DFT results

Crystal, Symmetry, Method, Volume of the unit cell [Å³], Number of formula units Z
zirconium tin oxide ZrSn2O6, "Pca21, orthorhombic", r2SCAN+rVV10, 861.8, 8